First-principles data

At the r2SCAN level, the (001) facet of monoclinic Zr4C2O (C2/m) shows an E_vac − EF of 3.46 eV.
At the r2SCAN level, the (100) facet of orthorhombic Ba3ZnAl4 (Pmmn) (outermost layer Al, subsurface Ba3ZnAl2) shows an E_vac − EF of 2.82 eV.
At the r2SCAN level, the (0001) facet of hexagonal Lu5Pb3 (P6_3/mcm) shows an E_vac − EF of 2.84 eV.
At the r2SCAN level, the (100) surface of Gd3ScO (Pm-3m) (ending in Gd2O over GdSc) shows an E_vac − EF of 2.71 eV.
According to r2SCAN, the (21-31) facet of η-Cu2In (outermost layer Cu, subsurface In) has an E_vac − EF of 4.41 eV.
At the PBEsol level, the (010) facet of orthorhombic Cs2Rh2PtGe3 (Cmcm) shows an E_vac − EF of 1.40 eV.
According to r2SCAN, the (100) surface of LaCF (C2/m) (ending in La over F) has an E_vac − EF of 2.95 eV.
According to r2SCAN, the (10-11) facet of rhombohedral ZrAl8C7 (R-3m) (outermost layer Al, subsurface C, Al, C, Al, C, Al, C, Al, C, Al and C) has an E_vac − EF of 4.71 eV.
At the r2SCAN level, the (001) facet of orthorhombic ZrTi2O (Cmmm) shows an E_vac − EF of 3.68 eV.
According to r2SCAN, the (0001) facet of rhombohedral MgTi4O3 (R-3m) has an E_vac − EF of 4.33 eV.
According to r2SCAN, the (010) surface of Ti2FeSi2 (C2/m) (ending in Ti2FeSi2 over Ti2FeSi2) has an E_vac − EF of 4.38 eV.
At the PBEsol level, the (100) facet of tetragonal Ba2Mn3As2O2 (I4/mmm) (3.9 Å film) (remark: not the ground state) shows an E_vac − EF of 2.67 eV.